SevenNet-l3i5 (machine-learned potential) run on Fe2O3 (R-3c) (remark: not the ground state) finished: unit cell volume (hexagonal axes) = 318.1 Å³, number of atoms in the cell = 30
PBEsol run on La6FeCoSn2 (I4mm) finished: unit cell volume = 558.3 Å³, number of atoms in the cell = 20
vdW-DF-cx run on rock-salt VC (Fm-3m) finished: unit cell volume (Z = 4) = 70.77 Å³
SG4 run on PdSnSe2 (R-3m) finished: unit cell volume (hexagonal axes) = 246.6 Å³, number of atoms in the cell = 12
r²SCAN run on MgB2O4 (C2/c) finished: unit cell volume = 219.0 Å³, number of formula units Z = 4, volume per atom = 7.820 Å³
PBEsol run on TaNiSb (P6_3/mmc) finished: unit cell volume (6 atoms) = 95.45 Å³
r²SCAN run on KNbO3 (P4mm) finished: unit cell volume = 64.90 Å³, number of atoms in the cell = 5, volume per atom = 12.98 Å³
HSE06 run on Ba3Hg2Cd2As4 (P-3m1) finished: unit cell volume (11 atoms) = 321.7 Å³
CHGNet 0.3.0 (machine-learned potential) run on CaSr3 (Pm-3m) finished: unit cell volume = 206.2 Å³, number of atoms in the cell = 4, volume per atom = 51.55 Å³
r²SCAN run on AgBaLaTeO6 (F-43m) finished: unit cell volume (40 atoms) = 584.5 Å³
r²SCAN run on LaPd4Cu (Cmmm) finished: unit cell volume (Z = 2) = 213.3 Å³
r²SCAN run on Ti2OTe2 (I4/mmm) finished: unit cell volume (Z = 2) = 234.9 Å³
r²SCAN+rVV10 run on LuZn3AuSe5 (P3m1) finished: unit cell volume (10 atoms) = 234.1 Å³
PBEsol run on La3ScZn4 (P4/mmm) finished: unit cell volume (Z = 1) = 184.5 Å³
r²SCAN+rVV10 run on La3TlN (Pm-3m) finished: unit cell volume = 133.4 Å³, number of formula units Z = 1
r²SCAN run on Cd4As2I3 (Pa-3) finished: unit cell volume (Z = 8) = 2269 Å³
HSE12s run on TiW5 (C2/m) finished: unit cell volume = 188.3 Å³, number of atoms in the cell = 12
r²SCAN run on Bi2PtO4 (P4/ncc) finished: unit cell volume = 451.6 Å³, number of formula units Z = 4
MS1 run on AgInSiSe4 (I-4) finished: unit cell volume (Z = 2) = 370.8 Å³, volume per atom = 26.49 Å³
PET-OMat-S (machine-learned potential) run on CsKSe (P4_2/mmc) finished: unit cell volume (6 atoms) = 275.3 Å³, volume per atom = 45.89 Å³
PBEsol run on Mn3GaN (P4/mmm) (remark: not the ground state) finished: unit cell volume (Z = 1) = 52.34 Å³
PBE run on CuPt-ordered InAlP2 (R3m) finished: unit cell volume (hexagonal axes) = 282.2 Å³, number of atoms in the cell = 12
MACE-MPA-0 (machine-learned potential) run on A15 V3Au finished: unit cell volume (Z = 2) = 116.9 Å³
rev-vdW-DF2 run on BiGaO3 (P4mm) finished: unit cell volume = 65.27 Å³, number of formula units Z = 1